Calculated properties

uzonite (tetraarsenic pentasulfide)
functional: HSE06
theoretical band gap: 2.52 eV

C₂₁H₁₅ClO (space group Cc, No. 9)
functional: HSE06
theoretical band gap: 2.89 eV

CaTiF₅ (space group C2/c, No. 15)
functional: HSE06
theoretical band gap: 3.33 eV

KYb(C₂O₄)₂·4H₂O (space group C2/c, No. 15)
functional: HSE06
theoretical band gap: 4.62 eV

K4YNp3S8 (space group R-3m)
functional: r²SCAN+rVV10
theoretical band gap: 0.58 eV

ZrTaNb₃ (space group Cmcm, No. 63)
functional: r2SCAN
theoretical band gap: 0.00 eV

niobium dioxide (space group Fmm2, No. 42)
functional: SCAN+rVV10
theoretical band gap: 0.00 eV
measured: NbO2 (I41/a): band gap 0.88 eV

ZrTiAs (space group I4/mmm), at 5 GPa
functional: AM05
theoretical band gap: 0.00 eV

Ti3Sn (space group Cmcm), at 8 GPa
functional: HSE06
theoretical band gap: 0.00 eV

Ca₂Pt₂Cd (space group Immm, No. 71)
functional: LDA
theoretical band gap: 0.00 eV

TaTi₂C (space group P6₃/mmc, No. 194), with the lattice vectors of TaMo₂C
functional: OFR2
theoretical band gap: 0.00 eV

aluminum phosphide (space group P4₂/mnm, No. 136)
functional: GW (G0W0 from r²SCAN)
theoretical band gap: 2.81 eV
measured: AlP (zincblende, F-43m): band gap 2.41 eV (300 K, indirect)